compound  symmetry  theory  result
trigonal CHfMoP  #156  PET-OMAD-S (machine-learned potential)  cell volume (4 atoms) 53.63 Å³
rhombohedral HgS$_3$Zn$_2$  #160  HSE06  unit cell volume (hexagonal axes) 393.4 Å³; number of formula units Z 3; volume per atom 21.86 Å³
magnetoplumbite-type barium ferrite  -  r2SCAN+D4  unit cell volume 687.4 Å³; number of atoms in the cell 64
hexagonal cobalt digermanide  #189  r2SCAN  unit-cell volume (Z = 3) 126.9 Å³
rhombohedral B$_2$NP  #160  optB88-vdW  cell volume (hexagonal axes) 106.9 Å³; number of formula units Z 3; volume per atom 8.910 Å³
tetragonal PtRh$_2$V$_3$  #123  HSE06  cell volume V (6 atoms) 80.39 Å³
tetragonal MgO$_5$V$_4$  #87  HSE06  cell volume 196.4 Å³; number of formula units Z 2
tetragonal ordered ZnSe$_{0.5}$Te$_{0.5}$  #122  BEEF-vdW  unit cell volume 432.2 Å³; number of atoms in the cell 16; volume per atom 27.01 Å³
tetragonal Ba$_2$CaO$_6$Re  -  r2SCAN  unit cell volume (20 atoms) 293.0 Å³
rhombohedral In$_3$Sc$_5$  #166  r2SCAN  cell volume (hexagonal axes) 554.6 Å³; number of formula units Z 3; volume per atom 23.11 Å³
Ba3CaTa4Ir4  I4mm  PET-MAD-S 1.6 (machine-learned potential)  unit-cell volume 657.4 Å³; number of formula units Z 2
tetragonal Ag$_3$Zn  #139  r2SCAN+SOC  unit-cell volume 131.6 Å³; number of formula units Z 2